Simulation summary

formula & symmetry & method & remark & total magnetic moment [μB/formula unit] \\
\hline
V3Rh2Pt3 & Immm, no. 71 & r²SCAN & - & 0.00 \\
Hf3Fe & Pm-3n & HSE & not the ground state & 0.72 \\
D03 triiron aluminide & - & r2SCAN0 & - & 8.91 \\
Eu2NF2 & P-3m1, no. 164 & r²SCAN & the magnetic order is undecided & 13.0 \\
CaGa5 & P6/mmm, no. 191 & r2SCAN+rVV10 & - & 0.00 \\
Sc2HfGeSe6 & R-3, no. 148 & r²SCAN & - & 0.00 \\
Ba2MgSi2O7 & C2/c & r²SCAN & - & 0.00 \\
PbTiO3 (lead(II) titanate) & Pbcm, no. 57 & r²SCAN & - & 0.00 \\